Calculated properties

CeClF$_3$ (C2/m) was studied in DFT-HSE06, where its theoretical bandgap energy equals 2.4 eV.
SrMn2As2 (I4/mmm) was studied in DFT-r2SCAN, where its square root of the per-axis mean-square displacement (MSD) of Sr at 0 K equals 0.050 angstrom, its square root of the per-axis mean-square displacement (MSD) of Mn at 0 K equals 0.047 angstrom and its square root of the per-axis mean-square displacement (MSD) of As at 0 K equals 0.043 angstrom.
A sheet of CaSb2F12 (P-1) (2 layers) was studied in r²SCAN+D3(BJ), where its energy of cleavage equals 0.2 J/m^2.
Within r²SCAN+rVV10, ordered Sn$_{0.5}$Ge$_{0.5}$Te (Pm) is found to have a principal EFG component V$_{zz}$ at the Sn site of -0.92 ×10²¹ V/m², an electric field gradient asymmetry η at the tin nucleus of 0.60, a principal EFG component V$_{zz}$ at the Ge site of -2.24 ×10²¹ V/m², an electric field gradient asymmetry η at the germanium nucleus of 0.06, a magnitude of the Ge quadrupole coupling constant of 10.6 MHz and a maximum germanium nuclear quadrupole resonance (NQR) frequency of 1.77 MHz.